Simulation summary

layered Li2MnO3 (C2/m), at 300 K | r2SCAN+U | lattice thermal conductivity (a) 12 W/(m K) | lattice thermal conductivity (b) 11 W/(m K) | lattice thermal conductivity (c) 7.5 W/(m K)
Sr6HfSe8 (Fm-3m, No. 225) | r2SCAN | net magnetic moment 0.00 μB/atom
Sc5Pt2Au (Pbam, No. 55) | r2SCAN | interband ε2 (0.5 eV) 60 | interband ε2 (0.75 eV) 42 | interband ε2 (1 eV) 31 | interband ε2 (1.25 eV) 27 | interband ε2 (1.5 eV) 26 | interband ε2 (2 eV) 12
Rb2KPdF6 (I4/m, No. 87) | LDA (remark: doubtful: it includes the strain energy of another functional's geometry) | formation energy -2.38 eV/atom
RuSi4P4 (P1, No. 1) | r2SCAN (remark: without LO-TO splitting) | highest zone-center phonon frequency 524 cm-1
Nb2N (Pnnm, No. 58) | r2SCAN | field gradient Vzz (Nb) -3.02 ×10²¹ V/m² | field gradient's asymmetry (Nb) 0.12 | quadrupole coupling size (Nb) 23.4 MHz | highest NQR line (Nb) 3.89 MHz | field gradient Vzz (N) 0.12 ×10²¹ V/m² | field gradient's asymmetry (N) 0.13
Y3As2Te (I4/mmm, No. 139) | the Boltzmann equation for a metal (r2SCAN, scaled by Ziman's formula, with PBEsol's spin-orbit correction) | phonon-limited resistivity at 77 K by Ziman's formula 3.16 μΩ cm
KGaO2 (I-42d, No. 122) | PET-OMAD-S (machine-learned potential) (remark: without LO-TO splitting) | highest zone-center phonon frequency 743 cm-1
Na2CePrS4 (P2/m, No. 10) | HSE06 (remark: 4f levels left out) | calculated least direct gap 2.82 eV
Ti3NO2 (P-3m1) | PBEsol | calculated band gap 0.00 eV
FrAu3S2 (P-3m1, No. 164) | TM | hole mass (harmonic mean over directions) 0.427 m_e
WOs3 (Pmmn, No. 59) | MACE-MPA-0 (machine-learned potential) (remark: without LO-TO splitting) | highest zone-center phonon frequency 159 cm-1
VMn2Fe5 (I4/mmm) | r2SCAN | field gradient Vzz (V) 0.26 ×10²¹ V/m² | field gradient's asymmetry (V) 0.00 | quadrupole coupling size (V) 0.328 MHz | highest NQR line (V) 0.070 MHz | field gradient Vzz (Mn) 0.52 ×10²¹ V/m² | field gradient's asymmetry (Mn) 0.00
La2Pt3Cu (Fmmm, No. 69) | r2SCAN | absorption of a small sphere in water (400 to 700 nm) 11 μm²/μm³ | absorption of a small sphere in water (700 to 1350 nm) 6.9 μm²/μm³
Ag3Au4Al2 (C2/m, No. 12) | r2SCAN | mean Bader charge (Ag) -0.05 e | mean Bader charge (Au) -0.84 e | mean Bader charge (Al) 1.76 e
LaNi2P2 (P4/nmm, No. 129) | r2SCAN | nearest neighbours (Ni–P) 2.28 Å | nearest neighbours (La–P) 3.08 Å
AgPb2IBr4 (C2/m, No. 12) | r2SCAN+rVV10 | mean Bader charge (Ag) 0.53 e | mean Bader charge (Pb) 1.17 e | mean Bader charge (I) -0.54 e | mean Bader charge (Br) -0.58 e
Ga2O3 (Pbcn), +2% uniaxial strain along [001], other dimensions held | r2SCAN+rVV10 | energy relative to the unstrained cell 4.465 meV/atom | uniaxial stress, positive in tension 7.414 GPa
C4HClN2S2 (P21/c, No. 14) | r2SCAN+rVV10 | mean Bader basin volume (C) 9.2 Å³ | mean Bader basin volume (H) 5.0 Å³ | mean Bader basin volume (N) 18.2 Å³ | mean Bader basin volume (S) 24.0 Å³ | mean Bader basin volume (Cl) 29.5 Å³
MgCoO2 (P21/m), at 600 K | r2SCAN+U | lattice thermal conductivity 6.9 W/(m K) | isotopically pure lattice thermal conductivity 6.9 W/(m K) | lattice thermal conductivity in 100 nm grains 5.2 W/(m K) | lattice thermal diffusivity 1.7 mm²/s | isochoric heat capacity 4.10 MJ/(m³ K) | heat capacity weighted anharmonic linewidth percent of frequency 3.5
Bi3SbS2Te4 (P1, No. 1), neutral Bi vacancy defect (v_Bi) (next to 4 S and 2 Te), 30-atom cell | r2SCAN+D3(BJ) | calculated widest gap near the Fermi level 0.388 eV | calculated gap between filled and empty levels 0.000 eV
CdAl4Sb4S (R3m, No. 160) | r2SCAN with spin–orbit coupling (remark: The undoped crystal's own electrons and holes change the coefficient by 10 μV/K or more up to 10¹⁸ per cm³ at 900 K, and the second set's often at heavier doping and lower temperature too. Those values hang on the gap, and on giving electrons and holes the same relaxation time. r2SCAN usually makes a gap too narrow. HSE06 gives these bands a gap of 1.14 eV) | undoped conductivity over relaxation time (600 K) 0.00076 ×10¹⁸ per Ω m s | undoped conductivity over relaxation time (900 K) 0.019 ×10¹⁸ per Ω m s
SnBiAs2 (R-3m) | r2SCAN+rVV10 | volume 24.9 Å³/atom
BaMg(SO4)2 (R-3) | r2SCAN (remark: without LO-TO splitting) | highest zone-center phonon frequency 1167 cm-1